Calculated properties

Calculations on MgSn2Se3 (space group P-3m1, #164) with GGA-PBEsol yield a unit-cell volume (Z = 1) of 147.4 Å³ and a volume per atom of 24.56 Å³.
With GFN1-xTB (tight binding), we obtain for W3MoS4Se4 (space group P-6m2, #187) a unit cell volume (12 atoms) of 215.7 Å³ and a volume per atom of 17.98 Å³.